Computed values

crystal & symmetry & functional & result \\
\hline
In3AlSb2As2 & C2 & HSE06 & conventional cell volume 480.7 Å³; number of formula units Z 2 \\
Al3 Fe2 Pd1 & Pmmm, No. 47 & r2SCAN & cell volume V (6 atoms) 78.36 Å³ \\
MnSb4 & C2/m & PBEsol & unit-cell volume (10 atoms) 258.3 Å³; volume per atom 25.83 Å³ \\
Bi1 O9 V3 & C2221, No. 20 & r2SCAN & cell volume 797.2 Å³; number of atoms in the cell 52 \\